crystal & symmetry & case & method & result & experiment \\
\hline
LaNi4As2 (lanthanum nickel arsenide) & R-3m & - & r2SCAN meta-GGA & E_above_hull 62 meV per atom; cohesive energy 4.65 eV atom⁻¹; total density of states (TDOS) at E_F 0.59 per eV per atom; band-structure Sommerfeld coefficient γ_band 9.66 mJ/(mol K²); crystallographic density D_x 8.16 g/cm3 & - \\
intermetallic HfPd6Cu5 & Cmmm & - & r2SCAN meta-GGA & E_above_hull 30 meV per atom; cohesive energy 4.55 eV atom⁻¹; total density of states (TDOS) at E_F 0.32 per eV per atom; band-structure Sommerfeld coefficient γ_band 9.2 mJ/(mol K²); crystallographic density D_x 11.28 g/cm3; formation enthalpy with spin-orbit coupling -0.346 eV atom⁻¹ & - \\
Mn3FeO8 & P63mc & - & r²SCAN+U & vibrational entropy at 50 K 5 J/(mol K); vibrational entropy at 100 K 25 J/(mol K); vibrational entropy at 200 K 94 J/(mol K); vibrational entropy at 298 K 166 J/(mol K); vibrational entropy at 600 K 337 J/(mol K); vibrational entropy at 1000 K 481 J/(mol K) & - \\
Ta2PtTi3 & R-3m & - & PBEsol+DMFT & electronic specific-heat coefficient γ 8.892 mJ/(mol K²) & - \\
LaPtGa2Al4 & P4/mmm & - & r2SCAN meta-GGA & E_above_hull 0.0 meV per atom; cohesive energy 4.50 eV atom⁻¹; total density of states (TDOS) at E_F 0.22 per eV per atom; band-structure Sommerfeld coefficient γ_band 4.16 mJ/(mol K²); crystallographic density D_x 6.39 g/cm3; formation enthalpy with spin-orbit coupling -0.791 eV atom⁻¹ & - \\
V2O5 (vanadium oxide) & C2/m & - & r²SCAN+rVV10 & C_v(50 K) 16.8 J/(mol K); C_v(100 K) 49.0 J/(mol K); C_v(200 K) 97.3 J/(mol K); C_v(298 K) 123.9 J/(mol K); C_v(600 K) 156.1 J/(mol K); C_v(1000 K) 167.3 J/(mol K) & V2O5 (Pmmn): heat capacity = 130 J/(mol K) (298 K) \\
Ni3Sb (nickel antimonide) & Pm-3m & (111) surface, 8.5 Å film & PBEsol+DMFT & electronic specific-heat coefficient γ 10.700 mJ/(mol K²) & - \\
Ni5GaSe2 (nickel gallium selenide) & I4/mmm & -2% biaxial strain in the (001) plane & PBEsol+DMFT & electronic specific-heat coefficient γ 11.544 mJ/(mol K²) & - \\
La3CuAl3 & C2/m & - & r2SCAN meta-GGA & E_above_hull 57 meV per atom; cohesive energy 4.16 eV atom⁻¹; total density of states (TDOS) at E_F 0.65 per eV per atom; band-structure Sommerfeld coefficient γ_band 10.71 mJ/(mol K²); crystallographic density D_x 5.38 g/cm3 & - \\
KReF8 & P4/nmm & - & r2SCAN meta-GGA & C_v(50 K) 65 J/(mol K); C_v(100 K) 99 J/(mol K); C_v(200 K) 160 J/(mol K); C_v(298 K) 196 J/(mol K); C_v(600 K) 233 J/(mol K); C_v(1000 K) 243 J/(mol K) & - \\
Ti2SnO (titanium tin oxide) & P6_3/mmc & - & PBEsol+DMFT & electronic specific-heat coefficient γ 8.568 mJ/(mol K²) & - \\
CaAg6F12 & P1 & - & r2SCAN meta-GGA & vibrational entropy at 50 K 103 J/(mol K); vibrational entropy at 100 K 249 J/(mol K); vibrational entropy at 200 K 483 J/(mol K); vibrational entropy at 298 K 646 J/(mol K); vibrational entropy at 600 K 961 J/(mol K); vibrational entropy at 1000 K 1199 J/(mol K) & - \\
Fe8Ga & I4/mmm & - & r2SCAN meta-GGA & E_above_hull 18 meV per atom; cohesive energy 4.50 eV atom⁻¹; total density of states (TDOS) at E_F 0.54 per eV per atom; band-structure Sommerfeld coefficient γ_band 11.52 mJ/(mol K²); crystallographic density D_x 7.96 g/cm3 & - \\
MgLaAuP2 (magnesium lanthanum gold phosphide) & P3m1 & - & PET-OMAD-S (machine-learned potential) & min. optical phonon freq. at Γ (imag. as negative) 69.88 1/cm; average linear thermal expansion coefficient at 300 K 15.94 ×10⁻⁶ K⁻¹; α_⊥c(300 K) 12.93 ×10⁻⁶ K⁻¹; linear expansion coefficient α_∥c at 300 K 21.98 ×10⁻⁶ K⁻¹; mean Gruneisen parameter ⟨γ⟩ (300 K) 2.120; constant-pressure heat capacity (Cp) at 300 K 119.35 J/(mol K) & - \\
BaMnGa2Ge (barium manganese gallium germanide) & P4/mmm & +2.4% biaxial strain in the (100) plane, other dimensions held & PBEsol+DMFT & electronic specific-heat coefficient γ 8.785 mJ/(mol K²) & - \\
Ca4Cu3Ag & Pmm2 & - & r2SCAN meta-GGA & E_above_hull 13 meV per atom; cohesive energy 3.01 eV atom⁻¹; total density of states (TDOS) at E_F 0.53 per eV per atom; band-structure Sommerfeld coefficient γ_band 10.00 mJ/(mol K²); crystallographic density D_x 3.89 g/cm3 & - \\